DFT results

Within HSE, AgGa2O6As [#15] is found to have a calculated Eg (direct) of 3.21 eV and a calculated band-gap energy (incl. SOC) of 3.13 eV.
A slab cut parallel to the (100) plane of InNi2Sc2 (ca. 7 Å thick, in the ordered crystal's own setting, outermost Ni sites occupied by Cu) was studied in GGA-PBEsol, where its electronic DOS in a window of about ±0.2 eV centered on the Fermi energy equals 0.765 states/eV per atom.
V4CaO9 [#85] was studied in PBEsol+U, where its max. polar LO freq. equals 1059 cm⁻¹.
A (100) slab of NbFeSr2O6 [#225] (outermost layer Sr2O2, subsurface FeNbO4, from the bulk band edges) was studied in HSE, where its surface ionization potential equals 4.93 eV.
BiSbTe [#62] was studied in HSEsol, where its E_f equals -0.08 eV atom⁻¹.
Within GGA-PBEsol, BaMg2As2O8 [R-3] (at 6 GPa) is found to have a lowest Γ-point phonon frequency excluding acoustic modes (imaginary reported as negative) of 106.8 cm⁻¹, an average ε∞ of 3.393, a long-wavelength refractive index n∞ averaged over polarisation directions of 1.842 and a Δn (ne − no) of -0.025.
Within HSE, the calcium–yttrium complex (Ca_Al–Y_Al) in w-AlN is found to have a (0/1+) donor level above the valence band of 0.54 eV, a (0/1+) donor level below the conduction band of 5.06 eV, a (1−/0) acceptor level above the valence band of 1.08 eV and a (1−/0) acceptor level below the conduction band of 4.52 eV.
Within r²SCAN, ZnPd14Rh [#38] is found to have a nearest-neighbour Pd–Zn distance of 2.71 angstrom, a nearest-neighbour Rh–Pd distance of 2.72 angstrom and a shortest Pd–Pd distance of 2.73 angstrom.
SiS2-type BeI2 was studied in r2SCAN+rVV10, where its I quadrupolar coupling constant CQ (absolute value) equals 588 MHz and its frequency of the uppermost I NQR line equals 176 MHz.
Within r²SCAN, Al3ZnLa12 [#123] is found to have an ε1 at 633 nm of -16 and an imaginary part of the dielectric constant at a wavelength of 633 nm of 30.
Within r2SCAN+rVV10 with HSE06 band edges, tin replacing antimony (Sn_Sb) in Mg3Sb2 [#164] (Δμ at the growth limit of lowest defect ΔHf) is found to have a formation energy in the 0 charge state with the Fermi level at the valence band maximum of 0.81 eV and a formation energy in the -1 charge state with the Fermi level at the valence band maximum of 0.82 eV.
tetragonal AlNaH4 was studied in HSE, where its ion-clamped dielectric constant equals 3.03, its index of refraction equals 1.74, its optical anisotropy Δn equals 0.034, its optical reflectivity at photon energies below Eg equals 0.073 and its electronic contribution to the polarizability equals 6.54 Å³ per formula unit.